Simulation summary

MgY2 [I4/mmm] by r²SCAN+rVV10 => mean density of states in a window of roughly ±0.2 eV centred on EF 1.283 states/eV per atom, Fermi-surface average of vF 2.172 10⁵ m/s
BaPt2P2 [P4/nmm] by r2SCAN => partial DOS of Ba 5d states at EF per eV and Ba atom 0.60, partial DOS of Pt 5d states at EF per eV and Pt atom 0.36, partial DOS of P 3p states at EF per eV and P atom 0.45
Hf3Rh4Zn [P4/mmm] by r2SCAN => mean net atomic charge of Hf from Bader analysis 1.67 e, mean net atomic charge of Rh from Bader analysis -1.31 e, mean net atomic charge of Zn from Bader analysis 0.25 e
Sc2ZrGaN [P4/mmm] by r2SCAN => volume-normalised absorption cross-section of a small spherical particle in water over 400–700 nm 12 μm²/μm³, volume-normalised absorption cross-section of a small spherical particle in water over 700–1350 nm 3.9 μm²/μm³